First-principles data

When rhombohedral In₆TeO₁₂ (space group R3̄) is calculated with TASK, the calculated excess of the least direct gap over the band gap in TASK is 0.00 eV.
We ran TASK on tetragonal Cd₂SnSiAs₄ (space group I4̄) and found that its calculated excess of the least direct gap over the band gap in TASK is 0.00 eV.